Computed values

When In₆AlAs₅Sb₂ (Cm, No. 8) is calculated with PBEsol, the unit-cell volume is 815.1 Å³, the number of atoms in the cell is 28 and the volume per atom is 29.11 Å³. We ran PBEsol on GeSi₃ (P4̄m2, No. 115) and found that its cell volume is 83.01 Å³, its number of formula units Z is 1 and its volume per atom is 20.75 Å³. When Ge₃Ir₂S₃ (R3̄, No. 148) is calculated with r2SCAN, the cell volume V (hexagonal axes, Z = 6) is 873.6 Å³. When Y₄AuZn (P4/mmm, No. 123) is calculated with PBEsol, the unit cell volume (6 atoms) is 152.4 Å³. We ran PW91 on Lu4Se3S (Pm-3m) and found that its unit-cell volume is 173.4 Å³, its number of formula units Z is 1 and its volume per atom is 21.67 Å³. We ran r2SCANh on La₃BeTiS₇ (P6₃, No. 173) and found that its volume of the conventional unit cell (24 atoms) is 538.8 Å³. When NbNi₄In (P4/nmm, No. 129) is calculated with r2SCAN, the unit cell volume (Z = 2) is 171.8 Å³. We ran PET-OMAD-S (machine-learned potential) on CsSrAs (P4/nmm, No. 129) and found that its unit-cell volume (Z = 2) is 238.8 Å³. We ran r2SCAN on HfZr₅C₅ (Cm, No. 8) and found that its unit cell volume (Z = 2) is 313.1 Å³. We ran r2SCAN on HfSi₄CGe₄ (R3m, No. 160) and found that its volume of the conventional unit cell (hexagonal axes, 30 atoms) is 577.4 Å³. We ran r2SCAN on LiNiSb (R-3m) and found that its volume of the conventional unit cell (hexagonal axes) is 333.0 Å³, its number of formula units Z is 6 and its volume per atom is 18.50 Å³. When CoPdNi₄ (P2/m, No. 10) is calculated with HSE06 (remark: doubtful: the cell isn't fully relaxed), the volume of the conventional unit cell is 74.28 Å³ and the number of formula units Z is 1.